Sr₂MnZnO₂SeS [#156] was studied in Hartree-Fock (remark: another spin order may be lower), where its net magnetisation per formula unit equals 5.00 μ_B.
InGa₂P₃ [#9] was studied in r2SCAN+rVV10, where its total spin moment equals 0.00 μB per formula unit.
Within DFT (PBEsol), YPd₂Cd [#225] is found to have a magnetic moment of 0.00 μB/formula unit.
La10Zn6O21 [Pm] was studied in r2SCAN+U, where its net moment per formula unit equals 0.00 μB.